Rb3KLi2Fe2F12 [Pn-3m], temperature: 800; PET-OMat corrected by r2SCAN; thermal expansion anisotropy (α_max − α_min along the cell axes) from 300 K to 800 K in MD with a DFT-corrected potential: 0.0 ×10⁻⁶ K⁻¹